| Formula | Symmetry | Method | Tuned SR EXX fraction [%] | Spread of the Wannier function used for tuning [Å²] |
|---|---|---|---|---|
| monoclinic BaWN3 | No. 14 | an optimally tuned hybrid (PBE-based) | 13.7 | 2.47 |